BaAu2SnS4 (C2221), Al-for-Sn substitution / r2SCAN+rVV10 with HSE06 band edges / transition level above valence band (0/-1) 0.05 eV / transition level below conduction band (0/-1) 1.43 eV
monoclinic ZrO2 (P21/c), Ta–O defect pair (Ta_Zr–O_i) / r²SCAN (remark: Ta_Zr–O_i(-2) is lower with its parts further apart) / transition level above valence band (-1/-2) 4.10 eV
Ba2ZrTiO6 (Fm-3m), Mn-for-Zr substitution / HSE06 / transition level above valence band (-1/-2) 1.87 eV / transition level below conduction band (-1/-2) 2.00 eV
IrSiS (P21/c), Cl on S's site / r2SCAN with HSE06 band edges (remark: further charges may be stable) / transition level above valence band (+1/0) 1.78 eV / transition level below conduction band (+1/0) 0.04 eV
Rb2NaHoF6 (I4/m), Nd-for-Na substitution / r2SCAN with HSE06 band edges (remark: 4f levels left out) / transition level above valence band (+2/+1) 7.20 eV / transition level below conduction band (+2/+1) 1.69 eV / transition level above valence band (+1/0) 7.95 eV / transition level below conduction band (+1/0) 0.94 eV / transition level above valence band (0/-1) 8.24 eV / transition level below conduction band (0/-1) 0.65 eV
alpha-Bi2Te3, Mg-for-Bi substitution / HSE06 / transition level above valence band (0/-1) 0.00 eV / transition level below conduction band (0/-1) 0.87 eV
β-SiC, vacancy–H defect pair (v_C–H_i) / HSE06 / transition level above valence band (+1/0) 2.06 eV / transition level below conduction band (+1/0) 0.17 eV
Ag2BeSiS4 (I-4), N-for-S substitution / HSE06 (remark: further charges may be stable) / transition level above valence band (0/-1) 0.43 eV / transition level below conduction band (0/-1) 2.95 eV